Computed values

formula, symmetry, case, experimental value, functional, remark, E_surf [J/m2]
(110)-oriented BaMg₂Si₂O₇ surface, C2/c, "terminated by half a plane of O, with O beneath", -, r²SCAN, -, 0.93
(011)-oriented Ba₃SnO surface, Imma, "terminated by half a plane of O, with Ba beneath", -, r2SCAN+rVV10, -, 0.82
(100)-oriented tricobalt boride surface, Pnma, 5.1-Å-thick slab, -, MACE-MPA-0 (machine-learned potential), -, 2.76
Mo2Pd3, I4/mmm, "(110) surface, 7.7 Å film", -, PET-OMat-S (machine-learned potential), -, 2.03
(110)-oriented Ta₅Mo₄ surface, I4/mmm, 20.4-Å-thick slab, -, HSE06, doubtful: it includes the strain energy of another functional's geometry, 2.86
(11-20)-oriented hcp gold surface, P6₃/mmc, 7.1-Å-thick slab, Au (Fm-3m): mean surface energy = 1.39 J/m² (polycrystal), HSE03, doubtful: it includes the strain energy of another functional's geometry, 0.93
(21-30)-oriented Sm₃WO₆Cl₃ surface, P6₃/m, -, -, r2SCAN+rVV10, perhaps lowered by a distortion, 0.82
(0001)-oriented LaYO₂F₂ surface, R3m, -, -, r²SCAN, -, 0.49